Simulation summary

r2SCAN meta-GGA gives DyFeGe2 in P21/m (remark: 4f moments left out) a log moment slope with log volume of 1.89 and a hydrostatic bulk modulus of 94.1 GPa.

HSE06 hybrid DFT predicts that a (11-20)-oriented CoNi5 surface in #187 (t_film = 4.9 Å) (remark: doubtful: the run may have ended in a false, metastable or unconverged electronic or spin state) has a work function of 4.22 eV.

SevenNet-0 (machine-learned potential) gives As3Se3O in #176 (remark: doubtful: it relaxed to a cell whose proportions differ from the given one's by over 8%) a formation energy of -0.21 eV/atom.

r2SCAN meta-GGA gives Ti2FePdBi2 in #122 a mean field temperature of 1260 K, a Curie Weiss temperature of -3900 K and a magnon bandwidth of 777 meV.

r2SCAN+rVV10 gives Ag2PbInCl8 in #10 a magnetisation of 0.037 T and a spin polarisation at Fermi level of -89 %.

r2SCAN meta-GGA predicts that TiRuZn in I4mm has a quadrupole coupling size (Ru) of 157 MHz, a highest NQR line (Ru) of 47.2 MHz, a field gradient Vzz (Zn) of -3.62 ×10²¹ V/m², a field gradient's asymmetry (Zn) of 0.00, a quadrupole coupling size (Zn) of 10.7 MHz and a highest NQR line (Zn) of 3.21 MHz.

r2SCAN meta-GGA gives Ca3PdAl3Ge2 in P-62m a formation energy of -0.70 eV/atom.

r2SCAN meta-GGA gives Rb2Ba2HfNb2O10 in #63 a magnetic moment of 0.00 μB/atom.

r2SCAN meta-GGA gives LaIrSiP in #129 a formation energy of -1.31 eV/atom.

r2SCAN+U+rVV10 gives Cu(NO3)2·6H2O in #2 an energy above hull of 0.0 meV/atom and a density of 2.22 g/cm³. Experiment gives Cu(NO3)2·6H2O (P-1) a density of 2.074 g/cm³.

r2SCAN meta-GGA gives α-TeO2 in P41212 a depth of the self-trapped electron's level of 2.58 eV, an electron self-trapping energy of 0.48 eV and a depth of the level of an electron self-trapped on Te of 2.58 eV.

r2SCAN meta-GGA gives a (0001)-oriented BaZnO2 surface in #152 (top layer half a plane of Ba, then O, from the bulk band edges) a surface electron affinity of 1.42 eV.

r2SCAN+rVV10 gives CoOs(NH3)6(SCN)6 in #2 an energy above hull of 147 meV/atom, a cohesive energy of 4.19 eV/atom, a density of 2.33 g/cm³ and a formation energy with spin-orbit coupling of -0.151 eV/atom.

r2SCAN meta-GGA gives Pr2Fe12P7 in #143 a nearest neighbours (Fe–P) of 2.22 Å and a nearest neighbours (Pr–P) of 2.90 Å.

vdW-DF-cx gives fluorite EuF2 an elastic constant C33 of 116 GPa, an elastic constant C44 of 29.0 GPa and an elastic constant C66 of 29.0 GPa. As measured, EuF2 (Fm-3m) has a C44 of 31.7 GPa (fluorite, single crystal, 77 K, ultrasonic).

r2SCAN+U gives Ba6La2Fe4O15 in #9 an energy above hull of 0.0 meV/atom and a density of 5.94 g/cm³.

r2SCAN meta-GGA predicts that Fe4Rh4Pt5 in I4/m has a calculated band gap of 0.00 eV.

r2SCAN meta-GGA gives Hf5Si3 in P63/mcm a mean phonon frequency (Hf) of 126 cm-1 and a mean phonon frequency (Si) of 308 cm-1.

r2SCAN meta-GGA gives Co substituting for Cu in MgCu2SiSe4 in Pmn21 (1 in 8) a net spin moment of the cell of 2 μB and a largest spin moment on one atom of 1.845 μB.

HSE06 hybrid DFT gives SnSi3 in P-3m1 (at 1.5 GPa) a calculated band gap of 0.44 eV.

r2SCAN meta-GGA gives YZr2N3 in #139 a phonon energy below which half of the resistivity at 77 K lies of 18 meV.

r2SCAN meta-GGA predicts that K2Li2ZrSe4 in C2/m has a field gradient Vzz (K) of -0.97 ×10²¹ V/m², a field gradient's asymmetry (K) of 0.10, a quadrupole coupling size (K) of 1.41 MHz, a highest NQR line (K) of 0.706 MHz, a field gradient Vzz (Li) of 0.029 ×10²¹ V/m² and a field gradient's asymmetry (Li) of 0.98.

rMS-RPBEl gives LaIrC2 in #63 a calculated band gap of 0.00 eV.

r2SCAN meta-GGA gives Ca4GeP4 in #137 a field gradient Vzz (Ca) of 1.31 ×10²¹ V/m², a field gradient's asymmetry (Ca) of 0.99, a quadrupole coupling size (Ca) of 1.29 MHz, a highest NQR line (Ca) of 0.247 MHz, a field gradient Vzz (Ge) of 0.097 ×10²¹ V/m² and a field gradient's asymmetry (Ge) of 0.00.

r2SCAN meta-GGA gives Ca12Ag6Al in #204 a unscreened plasma energy of free electrons of 2.29 eV, a lowest plasmon of 9.65 eV, a plasmonic quality −ε1/ε2 at 633 nm of 0.95, a sunlight absorbed by an opaque piece of 32 %, a daylight through a 10 nm film of 45 % and a mean interband ε2 from 800 to 2500 nm of 40.

r2SCAN+rVV10 predicts that the tetragonal W5Si3(100)/cubic SrSe(100) interface (remark: this method failed a lab check: work of separation) has a work of separation of 1.21 J/m².

r2SCAN meta-GGA predicts that Fe4Rh15Cu in P4/mmm has a magnetic moment of 0.00 μB/atom.

HSE06 hybrid DFT predicts that K2BaHgCl6 in #146 has a calculated band gap of 4.35 eV.

HSE06 hybrid DFT predicts that amorphous Te-Ge-Sb (29 at.% Ge and 24 at.% Sb, balance Te) (remark: a learned potential made the glass) has a calculated gap without tail states of 1.185 eV.

r2SCAN meta-GGA predicts that Hf3Ti2Rh3 in #193 has a field gradient Vzz (Hf) of -6.15 ×10²¹ V/m², a field gradient's asymmetry (Hf) of 0.68, a quadrupole coupling size (Hf) of 501 MHz, a highest NQR line (Hf) of 102 MHz, a field gradient Vzz (Ti) of 2.47 ×10²¹ V/m² and a field gradient's asymmetry (Ti) of 0.00.

HSE06 hybrid DFT gives Fr2LiCrF6 in #164 a calculated band gap of 5.99 eV.

r2SCAN meta-GGA gives Rh6Zn5In in #71 an interband ε2 (0.5 eV) of 28, an interband ε2 (0.75 eV) of 16, an interband ε2 (1 eV) of 14, an interband ε2 (1.25 eV) of 11, an interband ε2 (1.5 eV) of 9.7 and an interband ε2 (2 eV) of 14.